Simulation summary

Task: estimate the DFT (LDA) result for rhombohedral SnBiTe3 (R-3).
Answer: lowest optical phonon at the zone centre (negative if imaginary) 31.08 cm⁻¹